Computed values

Calculations on the Zr-Fe-Al compound ZrFeAl4 (Pmma, no. 51) with r2SCAN meta-GGA yield a log moment slope with log volume of 6.64 and a hydrostatic bulk modulus of 112 GPa. Calculations on the yttrium manganese silicide YMn2Si2 (I4/mmm, no. 139) with r2SCAN meta-GGA yield a log moment slope with log volume of 0.99 and a hydrostatic bulk modulus of 128 GPa.